Computed values

Ir(001) on ZrO2(001) (baddeleyite structure); r2SCAN+rVV10; interfacial distance: 1.54 Å
Cu (001) in contact with HfO$_{2}$ (210) (polar orthorhombic hafnia structure); r2SCAN+rVV10; interfacial distance: 1.80 Å